Calculated properties

DFT (r2SCAN) gives Pt$_4$I$_5$Br$_3$ in P1 a volume of the conventional unit cell of 394.6 Å³, a number of formula units Z of 1 and a volume per atom of 32.89 Å³.
MACE-MPA-0 (machine-learned potential) predicts that FeMn in Pm-3m has a volume of the conventional unit cell (Z = 1) of 22.19 Å³.
DFT-PBEsol predicts that RuSnPb in Ima2 has a volume of the conventional unit cell (Z = 4) of 243.0 Å³.
r2SCAN+rVV10 predicts that Sr6NiRh in C2/m has a volume of the conventional unit cell (16 atoms) of 650.1 Å³.
DFT (r2SCAN) gives In$_4$AlAsSb$_4$ in R3m a volume of the conventional unit cell (hexagonal axes) of 979.8 Å³ and a number of atoms in the cell of 30.
DFT (LDA) predicts that CdMg$_3$Te$_4$ in Pmm2 has a volume of the conventional unit cell of 258.7 Å³, a number of formula units Z of 1 and a volume per atom of 32.34 Å³.
DFT (r2SCAN) predicts that K$_4$(O$_2$)$_6$Cl in Im-3 has a volume of the conventional unit cell of 583.8 Å³, a number of formula units Z of 2 and a volume per atom of 17.17 Å³.
rigid-ion Morse (force field) gives MgZnO$_2$ in Cm a volume of the conventional unit cell of 189.5 Å³, a number of atoms in the cell of 16 and a volume per atom of 11.84 Å³.
DFT (r2SCAN) gives HfTiN$_2$ in P-3m1 a volume of the conventional unit cell of 84.58 Å³ and a number of formula units Z of 2.
DFT (r2SCAN) predicts that ZrTi$_3$Mn$_6$Cu$_2$ in P3m1 has a volume of the conventional unit cell of 183.7 Å³, a number of atoms in the cell of 12 and a volume per atom of 15.31 Å³.
r2SCAN+rVV10 gives CsTlCdTe$_3$ in Cc a volume of the conventional unit cell (Z = 16) of 3915 Å³.
DFT (r2SCAN) gives Sc$_6$Co$_4$NiPd in I4/mmm a volume of the conventional unit cell (Z = 2) of 383.4 Å³.